Computed values

With r2SCAN meta-GGA, we obtain for Ti2AsN in #160 a plasma energy ħω_p of 2.37 eV, a root mean square (RMS) electron velocity on the Fermi surface of 4.19 ×10⁵ m/s, a ρ0 × λ of 39.0 ×10⁻¹⁶ Ω m², a plasma frequency along the direction where it is lowest of 2.14 eV, a largest principal plasma frequency of 2.48 eV and an electrical resistivity times electron mean free path (ρ·λ) for transport along the best axis of 36.7 ×10⁻¹⁶ Ω m².